crystal  space group  method  average QTAIM atomic volume of Sr [Å^3]  average QTAIM atomic volume of Bi [Å^3]  average QTAIM atomic volume of Sb [Å^3]
orthorhombic strontium bismuth antimonide Sr2BiSb2  Immm, #71  r²SCAN+rVV10  21.0  38.9  42.5